[PBEsol] monoclinic Ca2Si3O8 [#12]: average volume per atom = 10 Å³ per atom
[rev-vdW-DF2] SrAg2GaIn [Imm2]: average volume per atom = 24 Å³ per atom
[AM05] rhombohedral CdLu2SiO6 [#148]: average volume per atom = 12 Å³ per atom
[optB88-vdW] orthorhombic ordered Hg0.5Zn0.5S [#33], +2% biaxial strain in the (001) plane: average volume per atom = 24 Å³ per atom
[rev-vdW-DF2] rhombohedral SrSn2N2 (strontium tin nitride) [#166]: average volume per atom = 19 Å³ per atom
[MACE-MPA-0 (machine-learned potential)] tetragonal Ti3Mo2Al intermetallic [#123]: average volume per atom = 16 Å³ per atom
[r²SCAN+rVV10] Ba4Nd2Cd3Se10 [Cmc21]: average volume per atom = 30 Å³ per atom
[r²SCAN+U] monoclinic Sr2BiFeO6 (strontium bismuth iron oxide) [#12]: average volume per atom = 13 Å³ per atom